* C3Te2Y8 (space group P-1): DFT (r2SCAN) formation energy per atom -0.7 eV/atom
* calcite-type CO3Sr: DFT (r2SCAN) formation energy per atom -2.4 eV/atom [expt.: CO3Sr (strontianite, Pnma): formation enthalpy -1218.7 kJ/mol (298.15 K)]
* HfZrSe2S2 (space group P3m1): r2SCAN+rVV10 formation energy per atom -1.7 eV/atom
* MgNOY (space group Pca21): OFR2 formation energy per atom -2.3 eV/atom
* silver copper fluoride Ag5CuF8 (space group I-4): DFT (r2SCAN) formation energy per atom -1.3 eV/atom
* intermetallic VCr4Al (space group P4/mmm): DFT (r2SCAN) formation energy per atom -0.1 eV/atom
* chalcopyrite AgAlS2: r2SCANh formation energy per atom -1.0 eV/atom
* potassium promethium bismuth selenide K3PmBi2Se6 (space group C2/m): r2SCAN+rVV10 formation energy per atom -1.3 eV/atom
* calcium silver chloride CaAgCl4 (space group I4/mcm): SevenNet-l3i5 (machine-learned potential) formation energy per atom -1.4 eV/atom
* intermetallic URhSn5 (space group P4/mmm): DFT (PBEsol) formation energy per atom -0.2 eV/atom
* intermetallic LaPdZnPb2 (space group I-4m2): DFT (PBEsol) formation energy per atom -0.4 eV/atom
* ordered Sr0.75Ca0.25TiO3 (space group Im-3m): hybrid DFT (HSE06) formation energy per atom -3.3 eV/atom
* rubidium strontium uranium sulfide Rb3Sr2US6 (space group C2/m): r2SCAN+rVV10 formation energy per atom -1.9 eV/atom
* chalcopyrite CdGeAs2 (space group I-42d): vdW-DF3-opt2 formation energy per atom -0.1 eV/atom [expt.: formation enthalpy -64.8 kJ/mol]
* indium aluminum arsenide In3Al4As7 (space group R3m): PET-OMAD-S (machine-learned potential) formation energy per atom -0.3 eV/atom
* lithium thorium tin sulfide Li2ThSnS4 (space group P2/m): DFT (r2SCAN) formation energy per atom -1.5 eV/atom